Computed values

the SrTi₀.₂₅Ge₀.₇₅O₃/KTaO₃ heterojunction on AgNbO₃(001) was studied in a dielectric-dependent hybrid with spin–orbit coupling (remark: this method failed a lab check: barrier for electrons), where its CBO (KTaO₃ − SrTi₀.₂₅Ge₀.₇₅O₃) equals -0.598 eV. Within r2SCAN, VNiCuZn (space group P4mm) is found to have a log-log slope of magnetic moment versus volume of 3.84 and a bulk modulus −V(∂P/∂V) of 157 GPa.